First-principles data

Crystal, Symmetry, Functional, Remark, Result
NaBi4ReO10, P-1, hybrid DFT (HSE06), -, unit cell volume 228.8 Å³; number of formula units Z 1
Al₂SbAs, R3̄m, DFT (r2SCAN), -, cell volume V (hexagonal axes) 647.0 Å³; number of formula units Z 6
GaInBaH₂, P3m1, DFT (r2SCAN), -, volume of the unit cell (5 atoms) 97.15 Å³; volume per atom 19.43 Å³
Zn₃HgS₄, Amm2, HISS+SOC, -, conventional cell volume 334.2 Å³; number of formula units Z 2
cubic ZnTe, -, PET-MAD-S 1.6 (machine-learned potential), -, conventional cell volume (Z = 4) 228.1 Å³
Cr₄BeZnS₈, F4̄3m, DFT (r2SCAN), -, unit cell volume 952.6 Å³; number of formula units Z 4; volume per atom 17.01 Å³
PtFe₂I₈, C2/m, r²SCAN+U+rVV10, -, cell volume V (22 atoms) 850.5 Å³
Al4PSb3, I-42m, MACE-MPA-0 (machine-learned potential), -, unit cell volume 433.7 Å³; number of formula units Z 2; volume per atom 27.11 Å³
Zr₃C₂, P3̄m1, PET-MAD-S 1.6 (machine-learned potential), -, volume of the conventional unit cell 80.04 Å³; number of atoms in the cell 5; volume per atom 16.01 Å³
MgBeC4, Cmmm, PET-MAD-S 1.6 (machine-learned potential), -, unit cell volume (12 atoms) 137.5 Å³; volume per atom 11.46 Å³
ErHBr₂, R3m, r²SCAN+rVV10, -, unit cell volume (hexagonal axes) 256.6 Å³; number of atoms in the cell 12
Mo₂Ta, P3̄m1, PET-MAD-S 1.6 (machine-learned potential), -, volume of the unit cell 49.25 Å³; number of formula units Z 1
Ni₂PdLu₃, P4/mmm, r²SCAN+rVV10, -, unit cell volume (6 atoms) 108.4 Å³
ScRu2Al2, P4/mbm, DFT (r2SCAN), -, cell volume (Z = 2) 151.4 Å³
Ni₄ZrSb, F4̄3m, DFT (r2SCAN), -, volume of the unit cell 326.2 Å³; number of formula units Z 4
SiC, Cc, DFT (LDA), -, unit-cell volume (Z = 12) 253.0 Å³
Ti₃SiGe₄, P4̄3m, PET-OMat-S (machine-learned potential), -, unit cell volume (Z = 1) 196.2 Å³; volume per atom 24.52 Å³
MgB₉N, R3̄m, DFT (r2SCAN), -, "unit cell volume (hexagonal axes, Z = 6) 519.4 Å³; volume per atom 7.870 Å³"
Fe7Ga, Fm-3m, DFT (PBEsol), doubtful: the cell isn't fully relaxed, cell volume (32 atoms) 348.0 Å³; volume per atom 10.88 Å³
BaZn2O3, Immm, hybrid DFT (HSE06), -, unit-cell volume (Z = 2) 159.7 Å³
Sc2Ru3Si, P63/mmc, DFT (r2SCAN), -, unit cell volume 190.0 Å³; number of formula units Z 2
La₂AsSb, R3̄m, DFT (PBEsol), -, "volume of the unit cell (hexagonal axes, 12 atoms) 371.3 Å³"
BaPdI₄O₁₂, P1, revPBE+D3, -, volume of the conventional unit cell 301.3 Å³; number of atoms in the cell 18
InAsS₄, I4̄, PET-OMat-S (machine-learned potential), -, unit cell volume (Z = 2) 336.9 Å³